{"formula": "Rh12Si5", "sg": "I4/m", "xc": "r2SCAN", "partial DOS of Rh 4d states at E_F per eV and Rh atom": 1.04, "partial DOS of Si 3p states at E_F per eV and Si atom": 0.14}
{"formula": "Nb2CoRh", "sg": "#123", "xc": "r2SCAN", "partial DOS of Nb 4d states at E_F per eV and Nb atom": 0.99, "partial DOS of Co 3d states at E_F per eV and Co atom": 0.45, "partial DOS of Rh 4d states at E_F per eV and Rh atom": 0.42}
{"formula": "Ti4W2Ga3C3", "sg": "#15", "xc": "r2SCAN", "partial DOS of Ti 3d states at E_F per eV and Ti atom": 0.53, "partial DOS of W 5d states at E_F per eV and W atom": 0.47, "partial DOS of Ga 4s states at E_F per eV and Ga atom": 0.008, "partial DOS of Ga 4p states at E_F per eV and Ga atom": 0.13, "partial DOS of C 2p states at E_F per eV and C atom": 0.051}
{"formula": "HfTiGe", "sg": "#189", "xc": "r2SCAN", "partial DOS of Hf 5d states at E_F per eV and Hf atom": 0.48, "partial DOS of Ti 3d states at E_F per eV and Ti atom": 0.72, "partial DOS of Ge 4s states at E_F per eV and Ge atom": 0.007, "partial DOS of Ge 4p states at E_F per eV and Ge atom": 0.076}
{"formula": "In2Ta2NbS6", "sg": "#155", "xc": "r2SCAN", "partial DOS of In 5s states at E_F per eV and In atom": 0.020, "partial DOS of In 5p states at E_F per eV and In atom": 0.052, "partial DOS of Ta 5d states at E_F per eV and Ta atom": 0.65, "partial DOS of Nb 4d states at E_F per eV and Nb atom": 0.76, "partial DOS of S 3p states at E_F per eV and S atom": 0.068}
{"formula": "Y2Pt2Cu", "sg": "#71", "xc": "r2SCAN", "partial DOS of Y 4d states at E_F per eV and Y atom": 0.68, "partial DOS of Pt 5d states at E_F per eV and Pt atom": 0.13, "partial DOS of Cu 3d states at E_F per eV and Cu atom": 0.084}
{"formula": "RhIr2B2", "sg": "#11", "xc": "r2SCAN", "partial DOS of Rh 4d states at E_F per eV and Rh atom": 1.07, "partial DOS of Ir 5d states at E_F per eV and Ir atom": 0.55, "partial DOS of B 2p states at E_F per eV and B atom": 0.10}
{"formula": "NbCuSi", "sg": "I4/mmm", "xc": "r2SCAN", "partial DOS of Nb 4d states at E_F per eV and Nb atom": 0.40, "partial DOS of Cu 3d states at E_F per eV and Cu atom": 0.048, "partial DOS of Si 3p states at E_F per eV and Si atom": 0.093}
{"formula": "La6TeSe2S3", "sg": "#12", "xc": "r²SCAN+rVV10", "partial DOS of La 5d states at E_F per eV and La atom": 0.63, "partial DOS of La 4f states at E_F per eV and La atom": 0.15, "partial DOS of Te 5s states at E_F per eV and Te atom": 0.002, "partial DOS of Te 5p states at E_F per eV and Te atom": 0.064, "partial DOS of Se 4p states at E_F per eV and Se atom": 0.053, "partial DOS of S 3p states at E_F per eV and S atom": 0.040}
{"formula": "Pd4AuAs", "sg": "#12", "xc": "r2SCAN", "partial DOS of Pd 4d states at E_F per eV and Pd atom": 0.32, "partial DOS of Au 5d states at E_F per eV and Au atom": 0.096, "partial DOS of As 4s states at E_F per eV and As atom": 0.071, "partial DOS of As 4p states at E_F per eV and As atom": 0.40}
{"formula": "YHfNi2As2", "sg": "#194", "xc": "r2SCAN", "partial DOS of Y 4d states at E_F per eV and Y atom": 0.33, "partial DOS of Hf 5d states at E_F per eV and Hf atom": 0.58, "partial DOS of Ni 3d states at E_F per eV and Ni atom": 0.44, "partial DOS of As 4s states at E_F per eV and As atom": 0.005, "partial DOS of As 4p states at E_F per eV and As atom": 0.17}
{"formula": "La6AgIn2", "sg": "#189", "xc": "r2SCAN", "partial DOS of La 5d states at E_F per eV and La atom": 1.05, "partial DOS of La 4f states at E_F per eV and La atom": 0.11, "partial DOS of Ag 4d states at E_F per eV and Ag atom": 0.040, "partial DOS of In 5s states at E_F per eV and In atom": 0.046, "partial DOS of In 5p states at E_F per eV and In atom": 0.57}
{"formula": "Ca2Ir2Ge", "sg": "#15", "xc": "r2SCAN", "partial DOS of Ca 3d states at E_F per eV and Ca atom": 0.091, "partial DOS of Ir 5d states at E_F per eV and Ir atom": 0.17, "partial DOS of Ge 4s states at E_F per eV and Ge atom": 0.016, "partial DOS of Ge 4p states at E_F per eV and Ge atom": 0.18}
{"formula": "YMg2Pd4In", "sg": "#166", "xc": "r2SCAN", "partial DOS of Y 4d states at E_F per eV and Y atom": 0.62, "partial DOS of Pd 4d states at E_F per eV and Pd atom": 0.19, "partial DOS of In 5s states at E_F per eV and In atom": 0.059, "partial DOS of In 5p states at E_F per eV and In atom": 0.62}
{"formula": "PtAg2Au6", "sg": "C2/m", "xc": "r2SCAN", "partial DOS of Pt 5d states at E_F per eV and Pt atom": 0.43, "partial DOS of Ag 4d states at E_F per eV and Ag atom": 0.051, "partial DOS of Au 5d states at E_F per eV and Au atom": 0.086}
{"formula": "SrCaCuAu", "sg": "#38", "xc": "r2SCAN", "partial DOS of Sr 4d states at E_F per eV and Sr atom": 0.72, "partial DOS of Ca 3d states at E_F per eV and Ca atom": 0.52, "partial DOS of Cu 3d states at E_F per eV and Cu atom": 0.059, "partial DOS of Au 5d states at E_F per eV and Au atom": 0.052}
{"formula": "NbWAl6", "sg": "#123", "xc": "r2SCAN", "partial DOS of Nb 4d states at E_F per eV and Nb atom": 0.41, "partial DOS of W 5d states at E_F per eV and W atom": 1.26, "partial DOS of Al 3p states at E_F per eV and Al atom": 0.12}
{"formula": "BaAuGa2Si", "sg": "Imm2", "xc": "r2SCAN", "partial DOS of Ba 5d states at E_F per eV and Ba atom": 0.37, "partial DOS of Au 5d states at E_F per eV and Au atom": 0.10, "partial DOS of Ga 4s states at E_F per eV and Ga atom": 0.054, "partial DOS of Ga 4p states at E_F per eV and Ga atom": 0.30, "partial DOS of Si 3p states at E_F per eV and Si atom": 0.30}
{"formula": "La4BiAs2Se", "sg": "#10", "xc": "r²SCAN+rVV10", "partial DOS of Se 4p states at E_F per eV and Se atom": 0.043}
{"formula": "GdAgGe", "sg": "P-62m", "xc": "r2SCAN", "partial DOS of Gd 5d states at E_F per eV and Gd atom": 0.13, "partial DOS of Gd 4f states at E_F per eV and Gd atom": 0.007, "partial DOS of Ag 4d states at E_F per eV and Ag atom": 0.014, "partial DOS of Ge 4s states at E_F per eV and Ge atom": 0.002, "partial DOS of Ge 4p states at E_F per eV and Ge atom": 0.076}
{"formula": "Au2HfAl", "sg": "Fm-3m", "xc": "r2SCAN", "partial DOS of Au 5d states at E_F per eV and Au atom": 0.059, "partial DOS of Hf 5d states at E_F per eV and Hf atom": 0.48, "partial DOS of Al 3p states at E_F per eV and Al atom": 0.21}
{"formula": "Sr2BiF8", "sg": "#71", "xc": "r2SCAN", "partial DOS of Sr 4d states at E_F per eV and Sr atom": 0.018, "partial DOS of Bi 6s states at E_F per eV and Bi atom": 0.84, "partial DOS of Bi 6p states at E_F per eV and Bi atom": 0.009, "partial DOS of F 2p states at E_F per eV and F atom": 0.24}
{"formula": "Sr2ZnNbO6", "sg": "P21/c", "xc": "r2SCAN", "partial DOS of Sr 4d states at E_F per eV and Sr atom": 0.016, "partial DOS of Zn 3d states at E_F per eV and Zn atom": 0.24, "partial DOS of Nb 4d states at E_F per eV and Nb atom": 0.031, "partial DOS of O 2p states at E_F per eV and O atom": 0.43}
{"formula": "Ba7Sn3O2", "sg": "#65", "xc": "r2SCAN", "partial DOS of Ba 5d states at E_F per eV and Ba atom": 0.15, "partial DOS of Sn 5s states at E_F per eV and Sn atom": 0.011, "partial DOS of Sn 5p states at E_F per eV and Sn atom": 0.41, "partial DOS of O 2p states at E_F per eV and O atom": 0.004}
{"formula": "Ni8AlGe2", "sg": "#71", "xc": "r2SCAN", "partial DOS of Ni 3d states at E_F per eV and Ni atom": 0.55, "partial DOS of Al 3p states at E_F per eV and Al atom": 0.19, "partial DOS of Ge 4s states at E_F per eV and Ge atom": 0.042, "partial DOS of Ge 4p states at E_F per eV and Ge atom": 0.21}
{"formula": "Ta3Nb5", "sg": "#123", "xc": "r2SCAN", "partial DOS of Ta 5d states at E_F per eV and Ta atom": 1.14, "partial DOS of Nb 4d states at E_F per eV and Nb atom": 1.23}
{"formula": "La2Ni3ZnP4", "sg": "#115", "xc": "r2SCAN", "partial DOS of La 5d states at E_F per eV and La atom": 0.18, "partial DOS of La 4f states at E_F per eV and La atom": 0.085, "partial DOS of Ni 3d states at E_F per eV and Ni atom": 0.47, "partial DOS of Zn 3d states at E_F per eV and Zn atom": 0.011, "partial DOS of P 3p states at E_F per eV and P atom": 0.24}
{"formula": "TiMo2GaC2", "sg": "P63/mmc", "xc": "r2SCAN", "partial DOS of Ti 3d states at E_F per eV and Ti atom": 0.24, "partial DOS of Mo 4d states at E_F per eV and Mo atom": 1.01, "partial DOS of Ga 4s states at E_F per eV and Ga atom": 0.007, "partial DOS of Ga 4p states at E_F per eV and Ga atom": 0.12, "partial DOS of C 2p states at E_F per eV and C atom": 0.072}
{"formula": "Au3Cd", "sg": "#221", "xc": "r2SCAN", "partial DOS of Au 5d states at E_F per eV and Au atom": 0.086, "partial DOS of Cd 4d states at E_F per eV and Cd atom": 0.005}
{"formula": "Sr2Ag5Ga2", "sg": "P4/mmm", "xc": "r2SCAN", "partial DOS of Sr 4d states at E_F per eV and Sr atom": 0.51, "partial DOS of Ag 4d states at E_F per eV and Ag atom": 0.046, "partial DOS of Ga 4s states at E_F per eV and Ga atom": 0.066, "partial DOS of Ga 4p states at E_F per eV and Ga atom": 0.63}
{"formula": "Ba7Ru4O15Br2", "sg": "#166", "xc": "r2SCAN", "partial DOS of Ba 5d states at E_F per eV and Ba atom": 0.007, "partial DOS of Ru 4d states at E_F per eV and Ru atom": 0.37, "partial DOS of O 2p states at E_F per eV and O atom": 0.043, "partial DOS of Br 4p states at E_F per eV and Br atom": 0.00}
{"formula": "Hf2Ni2Cu", "sg": "#127", "xc": "r2SCAN", "partial DOS of Hf 5d states at E_F per eV and Hf atom": 0.85, "partial DOS of Ni 3d states at E_F per eV and Ni atom": 0.31, "partial DOS of Cu 3d states at E_F per eV and Cu atom": 0.11}